With r2SCAN+U, we obtain for monoclinic As2 Cr1 O7 Zn1 in P2₁/c, No. 14 an energy above the hull (EAH) of 123 meV atom⁻¹ and a crystallographic density D_x of 4.62 g cm⁻³.
Calculations on Rb3Bi(PO4)2 in P-3m1 with r²SCAN yield an energy above the hull (EAH) of 10 meV atom⁻¹, an E_coh per atom of 4.69 eV/atom, a crystallographic density D_x of 4.61 g cm⁻³ and an E_form (SOC) of -2.217 eV/atom.
When CsSCN (Pnma) is measured, the density is 2.98 g/cm³ (orthorhombic). With r2SCAN+rVV10, we obtain for CsSCN in Pnma an energy above the hull (EAH) of 9 meV atom⁻¹, an E_coh per atom of 4.67 eV/atom and a crystallographic density D_x of 3.12 g cm⁻³.
With r2SCAN+rVV10, we obtain for orthorhombic Ca1 Cs1 Ga1 S3 in Cmcm, No. 63 an energy above the hull (EAH) of 59 meV atom⁻¹, an E_coh per atom of 4.17 eV/atom and a crystallographic density D_x of 3.38 g cm⁻³.
With r2SCAN+U, we obtain for Na2TlCrF8 in Cmmm an energy above the hull (EAH) of 24 meV atom⁻¹, a crystallographic density D_x of 4.56 g cm⁻³ and an E_form (SOC) of -2.697 eV/atom.
With r2SCAN+U, we obtain for BaInVF6 in P3m1 an energy above the hull (EAH) of 49 meV atom⁻¹ and a crystallographic density D_x of 5.11 g cm⁻³.
Calculations on monoclinic H1 N2 Ra2 in C2/c, No. 15 with r²SCAN yield an energy above the hull (EAH) of 45 meV atom⁻¹, an E_coh per atom of 3.47 eV/atom, a crystallographic density D_x of 7.05 g cm⁻³ and an E_form (SOC) of -0.499 eV/atom.
Calculations on monoclinic Ag1 Cl5 Pu1 Tl1 in C2/c, No. 15 with r2SCAN+U yield an energy above the hull (EAH) of 53 meV atom⁻¹ and a crystallographic density D_x of 4.92 g cm⁻³.
With r2SCAN+U, we obtain for tetragonal Bi1 Cu2 Na1 O4 in P4/nmm, No. 129 an energy above the hull (EAH) of 37 meV atom⁻¹, a crystallographic density D_x of 6.31 g cm⁻³ and an E_form (SOC) of -1.103 eV/atom.
With r2SCAN+rVV10, we obtain for Cs2TlAcCl6 in P21/c an energy above the hull (EAH) of 64 meV atom⁻¹, an E_coh per atom of 3.88 eV/atom, a crystallographic density D_x of 4.02 g cm⁻³ and an E_form (SOC) of -2.303 eV/atom.
Calculations on triclinic C₁₅H₁₀Cl₂O₂ in P1̄, No. 2 with r2SCAN+rVV10 yield an energy above the hull (EAH) of 241 meV atom⁻¹, an E_coh per atom of 5.22 eV/atom and a crystallographic density D_x of 1.57 g cm⁻³.
With r²SCAN, we obtain for monoclinic N1 O1 Se2 Tb3 in C2/m, No. 12 (remark: 4f levels left out) an energy above the hull (EAH) of 2 meV atom⁻¹ and a crystallographic density D_x of 7.52 g cm⁻³.
With r2SCAN+U, we obtain for CrMoF6 in R-3 an energy above the hull (EAH) of 0.0 meV atom⁻¹ and a crystallographic density D_x of 4.23 g cm⁻³.
With r²SCAN, we obtain for ScSeS in C2/m an energy above the hull (EAH) of 63 meV atom⁻¹, an E_coh per atom of 4.87 eV/atom and a crystallographic density D_x of 3.80 g cm⁻³.
With r2SCAN+rVV10, we obtain for cubic Bi1 K2 Rb1 Se3 in P2₁3, No. 198 an energy above the hull (EAH) of 0.0 meV atom⁻¹, an E_coh per atom of 3.04 eV/atom, a crystallographic density D_x of 4.27 g cm⁻³ and an E_form (SOC) of -1.112 eV/atom.
Calculations on cubic AgF₃ (silver trifluoride) in Im3̄, No. 204 with r²SCAN yield an energy above the hull (EAH) of 0.0 meV atom⁻¹ and a crystallographic density D_x of 4.33 g cm⁻³.
With r²SCAN, we obtain for Li3Ho2BiSe6 in C2/m (remark: 4f levels left out) an energy above the hull (EAH) of 5 meV atom⁻¹, a crystallographic density D_x of 6.12 g cm⁻³ and an E_form (SOC) of -1.551 eV/atom.
When AgPbAsS3 (P21/c) is measured, the density is 5.822 g/cm³ (marrite, X-ray density). Calculations on marrite (AgPbAsS₃) with r²SCAN yield an energy above the hull (EAH) of 0.0 meV atom⁻¹, an E_coh per atom of 3.25 eV/atom, a crystallographic density D_x of 5.69 g cm⁻³ and an E_form (SOC) of -0.304 eV/atom.
With r2SCAN+rVV10, we obtain for triclinic C₁₆H₁₄N₂O₃S in P1̄, No. 2 an energy above the hull (EAH) of 215 meV atom⁻¹, an E_coh per atom of 5.09 eV/atom and a crystallographic density D_x of 1.53 g cm⁻³.
Calculations on triclinic O8 P2 Sn1 Sr1 Zn1 in P1̄, No. 2 with r²SCAN yield an energy above the hull (EAH) of 38 meV atom⁻¹, an E_coh per atom of 5.18 eV/atom, a crystallographic density D_x of 4.11 g cm⁻³ and an E_form (SOC) of -2.404 eV/atom.
With r²SCAN, we obtain for CsNi2S3 in P-3m1 an energy above the hull (EAH) of 17 meV atom⁻¹, an E_coh per atom of 3.91 eV/atom and a crystallographic density D_x of 4.17 g cm⁻³.
Calculations on monoclinic ordered Cs₁.₅Rb₀.₅AgSb in Pm, No. 6 with r2SCAN+rVV10 yield an energy above the hull (EAH) of 4 meV atom⁻¹, an E_coh per atom of 2.38 eV/atom, a crystallographic density D_x of 4.91 g cm⁻³ and an E_form (SOC) of -0.492 eV/atom.
Calculations on RbCuPuCl5 in C2/c with r2SCAN+U yield an energy above the hull (EAH) of 53 meV atom⁻¹ and a crystallographic density D_x of 3.82 g cm⁻³.
With r2SCAN+rVV10, we obtain for Ba2YScS5 in Cmc21 an energy above the hull (EAH) of 56 meV atom⁻¹, an E_coh per atom of 5.56 eV/atom and a crystallographic density D_x of 4.04 g cm⁻³.